K4Au4SeS3 [Pm] by HSE12 (remark: doubtful: it includes the strain energy of another functional's geometry) → energy relative to the composition-weighted average of KAuS and KAuSe in their Pnma forms -0.042 meV per atom